Crystal; Space group; Theory; Remark; Result
orthorhombic strontium holmium oxide SrHo₂O₄; #62; HSE; 4f levels left out; calculated band gap 5.28 eV
SrYAuTe3; P21/m; r2SCAN+rVV10; -; "vibrational free energy (50 K) 15 meV/atom; vibrational free energy (100 K) 6 meV/atom; vibrational free energy (200 K) -27 meV/atom; vibrational free energy (298 K) -72 meV/atom; vibrational free energy (600 K) -254 meV/atom; vibrational free energy (1000 K) -556 meV/atom"
hexagonal thorium aluminum silicide Th₂Al₃Si(112̄1) surface; #191; r²SCAN; -; surface energy 1.26 J/m²
trigonal iron aluminum iridium oxide FeAlIrO₆; #163; r2SCAN+U; -; "bulk over shear modulus 1.89; longitudinal sound speed 6.95 km/s; transverse sound speed 3.87 km/s; mean sound speed 4.31 km/s; Debye temperature 596 K; minimum lattice thermal conductivity 1.8 W/(m K)"